Calculated properties

Formula; Symmetry; Functional; Remark; Result
Ba₄RhO; Cmcm, #63; r2SCAN; -; "main component Vzz of the EFG tensor at Rh -5.09 ×10²¹ V/m²; electric field gradient asymmetry η at the rhodium nucleus 0.68; main component Vzz of the EFG tensor at O -1.17 ×10²¹ V/m²; electric field gradient asymmetry η at the oxygen nucleus 0.14; absolute value of the nuclear quadrupole coupling constant of oxygen 0.725 MHz; frequency of the uppermost O NQR line 0.217 MHz"
Y₅P₄Se; C2/m, #12; r2SCAN; -; "plasma frequency ωp 3.54 eV; Fermi-surface rms average of vF 7.86 ×10⁵ m/s; ρλ 31.5 ×10⁻¹⁶ Ω m²; lowest free-carrier plasma energy 3.27 eV; max. plasma freq. 3.78 eV; product of resistivity and electron mean free path along the most favourable axis 28.3 ×10⁻¹⁶ Ω m²"
Sr2AgF6; P-1; r2SCAN; -; "elastic constant C44 24.2 GPa; elastic constant C55 31.5 GPa; elastic constant C66 29.5 GPa; elastic constant C14 -4.7 GPa; elastic constant C15 1.8 GPa; elastic constant C16 2.5 GPa"
TiTa₂WReB₄C₃; P3m1, #156; r2SCAN; -; magnetization M 0.00 Bohr magnetons per atom
LuHCl; R-3m; r2SCAN+rVV10; metallic, and in good metals electrons carry most of the heat; "κe at 300 K (Wiedemann–Franz, r2SCAN) 7.8 W m⁻¹ K⁻¹; ratio of bulk modulus to shear modulus 1.88; longitudinal acoustic velocity 3.14 km/s; vt 1.75 km/s; vm 1.95 km/s; ΘD 227 K; minimum phonon thermal conductivity 0.56 W m⁻¹ K⁻¹"
Hf2MoSiC4; P3m1; r2SCAN; -; ΔEf -0.08 eV per atom
Ca₈AgSn₂; C2/m, #12; r2SCAN; -; maximum ρλ over the transport axes 52.1 ×10⁻¹⁶ Ω m²
Ru2CuAl; Fm-3m; PBEsol; -; frequency of the lowest Γ-point optical mode (negative values denote imaginary frequencies) 154.9 cm⁻¹